With r2SCAN meta-GGA, we obtain for a (0 1 1) slab of CuAuF4 (P-1, no. 2) (terminated by half a plane of Cu, with F beneath) an outer atoms move out from slab middle (Cu) of -0.81 Å.
With DFT (PBEsol), we obtain for LaIrSiO (P4/nmm, no. 129) a density of states within about 0.2 eV of the Fermi level of 0.189 states/eV per atom, a shear modulus (Hill average) of 76.32 GPa, a Young's modulus (Hill average) of 198.9 GPa, an elastic constant C11 of 242.1 GPa, an elastic constant C12 of 121.5 GPa and an elastic constant C13 of 112.8 GPa.